SrBi2Ta2O9 (Cmc21) by r²SCAN+rVV10 and r²SCAN (remark: signs depend on the cell's orientation) => piezoelectric strain constant d15 -46.9 pC/N, piezoelectric strain constant d24 -2.0 pC/N, piezoelectric strain constant d31 -0.9 pC/N, piezoelectric strain constant d32 0.3 pC/N, piezoelectric strain constant d33 -4.0 pC/N
monoclinic Sr5Ca3Si4 (Pm, monoclinic) by r²SCAN (remark: signs depend on the cell's orientation) => piezoelectric strain constant d11 -2.0 pC/N, piezoelectric strain constant d12 1.4 pC/N, piezoelectric strain constant d13 1.9 pC/N, piezoelectric strain constant d15 1.2 pC/N, piezoelectric strain constant d24 -5.3 pC/N, piezoelectric strain constant d26 2.4 pC/N
2H epsilon-GaSe by r²SCAN+rVV10 and r²SCAN (remark: signs depend on the cell's orientation) => piezoelectric strain constant d22 2.0 pC/N
Ba3Ti2O7 (Fmm2) by r²SCAN (remark: signs depend on the cell's orientation) => piezoelectric strain constant d15 -135 pC/N, piezoelectric strain constant d24 -2.4 pC/N, piezoelectric strain constant d31 -14.5 pC/N, piezoelectric strain constant d32 12.5 pC/N, piezoelectric strain constant d33 -23.7 pC/N
Gd3WO6(BO3) (P63) by r²SCAN and HSE06 (remark: signs depend on the cell's orientation) => piezoelectric strain constant d14 -4.4 pC/N, piezoelectric strain constant d15 10.1 pC/N, piezoelectric strain constant d31 0.5 pC/N, piezoelectric strain constant d33 1.7 pC/N
tetragonal Zn3BeO4 (I-42m, tetragonal) by r²SCAN (remark: signs depend on the cell's orientation) => piezoelectric strain constant d14 -8.5 pC/N, piezoelectric strain constant d36 -7.7 pC/N
cubic HfAuAl (F-43m, cubic) by r²SCAN (remark: signs depend on the cell's orientation) => piezoelectric strain constant d14 8.6 pC/N
monoclinic SbB3O6 (C2, monoclinic) by r²SCAN (remark: signs depend on the cell's orientation) => piezoelectric strain constant d34 -26.6 pC/N, piezoelectric strain constant d36 -3.5 pC/N